1. Co2TaMg [P4/mmm, No. 123]: r2SCAN meta-GGA volume 15 Å3/atom
2. GaInSe3 [P61, No. 169]: r2SCAN+rVV10 bulk modulus 33 GPa
3. YF3 [P63/mmc]: r2SCAN meta-GGA electron effective mass m* 3.20 m_0
4. VLiTe2 [C2/m, No. 12]: r2SCAN meta-GGA E_form -0.8 eV per atom
5. CoFeSi(010) surface [Pnma, No. 62], d_slab = 7.4 Å: GGA-PBEsol workfunction 5.0 eV
6. ferroelectric orthorhombic hafnia, (V_O–Al_Hf) defect complex: HSE06 hybrid DFT metastable (1−/2−) level relative to the valence band maximum 5.89 eV, metastable (1−/2−) level's depth below the conduction band minimum 0.20 eV, metastable (2−/3−) level relative to the valence band maximum 5.54 eV, metastable (2−/3−) level's depth below the conduction band minimum 0.54 eV
7. Sn3In12Mg [P4/mmm, No. 123]: r2SCAN meta-GGA near-Fermi-level density of states (DOS, window half-width ≈ 0.4 eV) 0.411 states/eV per atom
8. Cu4RbP3 [R-3m, No. 166]: r2SCAN+D3(BJ)-ATM E_form -0.2 eV per atom
9. Sn3HfO8 [P-4m2], at 2.5 GPa: WC computed E_g (direct) 2.623 eV
10. TaMo2Si6 [I4/mmm], (001) surface: r2SCAN meta-GGA E_surf 2.4 J m-2
11. Zr4CuAs [P4/mcc]: GGA-PBEsol volume 19 Å3/atom
12. AgIrS2O8 [C2/m, No. 12], Cd_Ag: r2SCAN with HSE06 band edges (remark: further charges may be stable) zero-phonon line (ZPL) for hole capture at q = 0 2.19 eV, lattice relaxation energy for hole capture by the 0 charge state 1.12 eV, average vibrational quantum for hole capture by a center of charge 0 63 meV, HR factor S, lower limit (h⁺ capture, charge state 0) 17.7, crossing-point barrier for nonradiative multiphonon hole capture by the center in charge state 0 0.26 eV, E_em (radiative h⁺ capture, initial charge 0) 1.08 eV